formula & symmetry & case & theory & remark & result \\
\hline
SrCu2GeSi & I4mm & - & DFT-r2SCAN & - & wavelength of the reflectance dip 610 nm; reflectance at the local minimum of the reflection spectrum 34 % \\
CaMnSi$_{2}$O$_{6}$ & No. 15 & - & r2SCAN+U & - & average Ca vibrational frequency ω$_{av}$ 205 cm-1; average Mn vibrational frequency ω$_{av}$ 201 cm-1; average Si vibrational frequency ω$_{av}$ 581 cm-1; average O vibrational frequency ω$_{av}$ 495 cm-1 \\
CuIn$_{2}$AsTe$_{2}$ & No. 119 & - & HSE06 + SOC & - & Seebeck coefficient S$_{a}$ of the undoped material at 300 K -559 μV/K; Seebeck coefficient S$_{a}$ of the undoped material at 600 K -283 μV/K; Seebeck coefficient S$_{a}$ of the undoped material at 900 K -190 μV/K; intrinsic Seebeck coefficient along the c axis at 600 K -281 μV/K; intrinsic Seebeck coefficient along the c axis at 900 K -193 μV/K \\
Dy$_{2}$Ni$_{2}$Al & No. 71 & - & DFT-r2SCAN & - & V$_{zz}$ at the Ni nucleus 5.09 ×10²¹ V/m²; asymmetry parameter η of the Ni EFG tensor 0.08; absolute value of eQV_zz/h at the nickel nucleus 20.0 MHz; highest ν$_{NQR}$(Ni) 9.99 MHz; V$_{zz}$ at the Al nucleus 1.96 ×10²¹ V/m²; asymmetry parameter η of the Al EFG tensor 0.62 \\
C$_{16}$H$_{14}$N$_{4}$O$_{6}$ & No. 14 & O-site vacancy, site 4e at 0.01 0.25 0.17, in equilibrium with the phases into which the crystal would decompose & r2SCAN+rVV10 with HSE06 band edges & - & ΔE$_{f}$(q = 0) with the Fermi energy at the VBM 0.79 eV \\
P3221 SiO2(10-10) on Ima2 Ca2Al2O5(010) & - & - & r2SCAN+rVV10 & - & shortest distance across the interface 1.61 Å \\
Ta$_{2}$N(11-2-1) [P-31m]/PdCoO$_{2}$(01-15) [R-3m] interface & - & - & r2SCAN+rVV10 & - & work of interfacial separation 3.64 J m-2; shortest distance across the interface 1.95 Å; contact potential difference 0.00 eV \\
BeCdSn$_{2}$As$_{4}$ & No. 121 & - & r2SCAN+rVV10 & - & modulus of rigidity (G) 35 GPa; E-modulus 89 GPa \\
Bi$_{2}$Te & No. 164 & - & r2SCAN+rVV10 & - & average Bi Bader charge 0.27 e; average Te Bader charge -0.54 e \\
Sr2CaAl2As4 & C2/m & holes & r2SCAN + SOC & The undoped crystal's own electrons and holes change the coefficient by 10 μV/K or more up to 10¹⁸ per cm³ at 600 K and up to 10¹⁹ at 900 K, and the second set's often at heavier doping and lower temperature too. Those values, of which some even have their sign reversed, hang on the gap, and on giving electrons and holes the same relaxation time. r2SCAN usually makes a gap too narrow. HSE06 gives these bands a gap of 0.78 eV & S at carrier concentration 1e+18 cm⁻³ and T = 300 K 508 μV/K; S at carrier concentration 1e+19 cm⁻³ and T = 300 K 313 μV/K; S at carrier concentration 1e+20 cm⁻³ and T = 300 K 141 μV/K; S at carrier concentration 1e+21 cm⁻³ and T = 300 K 37 μV/K \\
CuMn$_{2}$O$_{6}$ & No. 162 & - & DFT-r2SCAN & - & ρ 5.37 g cm⁻³; energy above the convex hull of competing phases 115 meV per atom; cohesive energy 4.44 eV atom⁻¹; DOS at E$_{F}$ 0.65 per eV per atom \\
Nb3Pd2 & I4/mmm & -1.5% biaxial strain in the (001) plane & PET-OMat-S (machine-learned potential) & - & strain energy per atom 8.498 meV per atom; direction-averaged in-plane stress σ$_{ip}$ (positive for tension) -5.457 GPa \\
ZnAl$_{2}$HfO$_{6}$ & No. 146 & - & r2SCAN+D3(BJ)-ATM & - & static dielectric constant ε$_{0}$ 14.6 \\
Co$_{3}$Ni & No. 221 & - & r2SCAN+SOC & - & DOS near E$_{F}$ (about ±0.2 eV) 0.770 states/eV per atom; highest spin magnetic moment among all atomic sites 1.932 Bohr magnetons; maximum absolute local orbital moment 0.072 Bohr magnetons \\
ilmenite CdTiO3 & R-3 & electrons & HSE06 + SOC & - & S at carrier concentration 1e+18 cm⁻³ and T = 900 K -802 μV/K; S at carrier concentration 1e+19 cm⁻³ and T = 900 K -604 μV/K; S at carrier concentration 1e+20 cm⁻³ and T = 900 K -405 μV/K; S at carrier concentration 1e+21 cm⁻³ and T = 900 K -205 μV/K \\
La$_{8}$InGa$_{2}$ & No. 12 & - & DFT-r2SCAN & - & intraband plasma frequency 2.20 eV; v$_{F}$,rms 2.74 ×10⁵ m/s; interconnect figure of merit ρλ 30.0 ×10⁻¹⁶ Ω m²; ω$_{p}$,min 1.83 eV; largest intraband plasma frequency 2.55 eV; ρ × λ (best axis) 23.1 ×10⁻¹⁶ Ω m² \\
Na$_{3}$MoN$_{3}$ & No. 9 & - & DFT-r2SCAN & - & stiffness coefficient c$_{44}$ 32.4 GPa; stiffness coefficient c$_{55}$ 29.0 GPa; stiffness coefficient c$_{66}$ 36.4 GPa; stiffness coefficient c$_{15}$ -7.6 GPa; stiffness coefficient c$_{25}$ 2.2 GPa; stiffness coefficient c$_{35}$ 3.5 GPa \\
BaBi$_{6}$O$_{4}$(PO$_{4}$)$_{4}$ & No. 2 & - & DFT-r2SCAN & - & rms atomic displacement of barium per Cartesian direction at 0 K 0.037 Å; rms atomic displacement of bismuth per Cartesian direction at 0 K 0.034 Å; rms atomic displacement of phosphorus per Cartesian direction at 0 K 0.042 Å; rms atomic displacement of oxygen per Cartesian direction at 0 K 0.062 Å \\
CuAl/ZnO(000-1) & - & - & DFT-r2SCAN & - & interfacial energy -2.42 J m-2 \\
C$_{35}$H$_{33}$NO$_{4}$S & No. 1 & - & DFT-HSE06 & - & calculated energy gap 3.89 eV \\
P212121 BaSiO3(001) on I4/mmm Bi2O2Se(112) & - & - & r2SCAN+rVV10 with HSE06 band edges & - & valence band step from Bi$_{2}$O$_{2}$Se to BaSiO$_{3}$ -2.21 eV; conduction band step from Bi$_{2}$O$_{2}$Se to BaSiO$_{3}$ 3.30 eV \\
Pd$_{5}$Tl & No. 65 & - & HISS & - & volume per atom 15.9 Å³/atom \\
EuAl$_{2}$Te$_{4}$ & No. 125 & - & r2SCAN+rVV10 & - & Eu spin moment magnitude (with SOC) 6.93 Bohr magnetons; net μ$_{spin}$ (SOC) 6.98 μB per formula unit \\
Cs5AgAs2 & R-3m & - & DFT-r2SCAN & - & softest optical mode frequency at q = 0 (negative if unstable) 28.37 cm-1 \\
Ga$_{2}$GeSe & No. 122 & at 4 GPa & DFT (LDA) & without LO-TO splitting & highest phonon wavenumber at q = 0 (without LO–TO splitting) 315 cm-1 \\
CoPt$_{3}$ & No. 12 & +3.6% biaxial strain in the (001) plane & DFT-r2SCAN & without LO-TO splitting & highest phonon wavenumber at q = 0 (without LO–TO splitting) 195 cm-1 \\
half-Heusler ZrIrSb & - & -1.2% biaxial strain in the (001) plane & DFT-PBEsol & - & volume per atom 20.5 Å³/atom \\
SrNiCuSi$_{2}$ & No. 119 & - & DFT-r2SCAN & - & modulus of rigidity (G) 55.5 GPa; E-modulus 139 GPa; Poisson's ratio σ 0.25; ρ 5.26 g cm⁻³; bulk modulus B 92.6 GPa; universal elastic anisotropy (A$_{U}$) 0.35 \\
C$_{14}$H$_{18}$N$_{2}$OS & No. 2 & - & r2SCAN+rVV10 & - & VB1–VB2 splitting 0.01 eV \\
MgCd$_{2}$Te$_{3}$ & No. 9 & - & DD-r2SCANH with spin-orbit coupling & - & DD-r²SCANH direct–fundamental gap difference E$_{g}$,dir − E$_{g}$ 0.00 eV \\
Y$_{4}$GeSb$_{2}$As & No. 10 & - & r2SCAN+rVV10 & - & formation enthalpy -1.34 eV atom⁻¹ \\
AlTi$_{4}$Ge$_{2}$AsO$_{16}$ & No. 51 & - & DFT-HSE06 & - & calculated band gap with SOC 2.91 eV \\